Calculated properties

Sr3CrV2O9 [P-3m1] by r²SCAN+U → cell volume V (15 atoms) 169.9 Å³
Pt2PSb2Cl [P2_1] by DFT-r2SCAN → volume of the conventional unit cell (Z = 2) 249.5 Å³
Ba2LuAsO6 [Fm-3m] by mBEEF → unit cell volume (Z = 4) 543.7 Å³, volume per atom 13.59 Å³
Li2Ga2SO3 [Pc] by SevenNet-0 (machine-learned potential) → unit-cell volume 211.3 Å³, number of formula units Z 2